a-Ge38In9Se53 | r²SCAN+rVV10 (remark: a learned potential made the glass) | phonon entropy Sph (T = 300 K): 4.93 k_B per atom | zero-point vibrational energy: 25.2 meV/atom
amorphous B52Si35Ca13 oxide | r²SCAN+rVV10 (remark: a learned potential made the glass; the cells have voids) | phonon entropy Sph (T = 300 K): 1.73 k_B per atom | zero-point vibrational energy: 113 meV/atom
a-Ga5Ge25Se70 | r²SCAN+rVV10 (remark: a learned potential made the glass) | phonon entropy Sph (T = 300 K): 4.82 k_B per atom | zero-point vibrational energy: 28.3 meV/atom
non-crystalline In0.51Sn0.29Zn0.12Ge0.08O1.63 | r²SCAN+rVV10 (remark: a learned potential made the glass) | phonon entropy Sph (T = 300 K): 2.56 k_B per atom | zero-point vibrational energy: 64.2 meV/atom